Simulation summary

r²SCAN+rVV10 gives B2 PrCd(100) on a tetragonal Cu2HgGeS4(001) substrate a shortest distance across the interface of 2.85 Å and an interfacial dipole of -2.06 eV.

r²SCAN+rVV10 predicts that the (010) AgCuNiSn surface [Ama2, orthorhombic] (thickness t = 13.4 Å) has a vacuum work function of 4.51 eV.

r²SCAN+rVV10 gives ZrTiNb3In [P4mm] a G of 30 GPa and a Young's modulus (Y) of 85 GPa.

r2SCAN gives ThRu3Si2 [P6/mmm] a L* value of 77, an a* coordinate in CIELAB color space of 3, a b* (CIELAB color) of 6 and a C*ab of 7.